DFT results

[r2SCAN] tetragonal Ge1 O6 Sc1 Ta1 in P4₂nm: unit cell volume (Z = 2) = 197.4 Å³
[PBE] trigonal Al2 As3 Ga1 in P3m1: unit cell volume (Z = 1) = 141.7 Å³
[vdW-DF] monoclinic Ga4 S3 Se3 in P2/m: unit cell volume = 234.8 Å³, number of formula units Z = 1, volume per atom = 23.48 Å³
[HISS] orthorhombic Al3 Nb2 Pt1 in Cmmm: unit cell volume = 188.6 Å³, number of atoms in the cell = 12
[r²SCAN+D4] monoclinic Li2 P2 S6 in C2/m: unit cell volume (Z = 2) = 410.8 Å³
[PBE0] L21 Fe₂VSn: unit cell volume (16 atoms) = 227.0 Å³
[PBEsol] rhombohedral Cr3 Nb2 Ru1 in R3̄m: unit cell volume (hexagonal axes, 18 atoms) = 250.0 Å³
[r2SCAN] cubic As6 C1 Tm8 in Fm3̄m: unit cell volume = 1430 Å³, number of atoms in the cell = 60
[SevenNet-0+D3(BJ) (machine-learned potential)] monoclinic Ge1 O8 Si3 in C2: unit cell volume = 335.8 Å³, number of atoms in the cell = 24
[PBEsol] orthorhombic hafnium dioxide (HfO₂) in Pca2₁: unit cell volume = 132.7 Å³, number of formula units Z = 4, volume per atom = 11.05 Å³
[optB88-vdW] Janus SnSSe: unit cell volume (Z = 1) = 76.32 Å³, volume per atom = 25.44 Å³
[r2SCAN] monoclinic Al1 Ga1 P1 Sb1 in Pm: unit cell volume (8 atoms) = 195.4 Å³